First-principles data

Ca2Pd2Al (space group #15)
functional: r²SCAN+rVV10
cell volume: 427.6 Å³
number of formula units Z: 4

LaY3Ta2Nb2O16 (space group #5)
functional: GGA-PBEsol
unit-cell volume (48 atoms): 595.4 Å³

NbPd4Ge (space group #15)
functional: r²SCAN
volume of the conventional unit cell (24 atoms): 364.8 Å³

Al2Se3 (space group #9)
functional: HSEsol
unit cell volume (Z = 16): 1946 Å³